Ca11Al14O32 (C2), neutral vacancy on the calcium sublattice (V_Ca), site 2a at 0 0 0, Ca-rich
functional: DFT-r2SCAN
ΔM_tot: 0.0 μ_B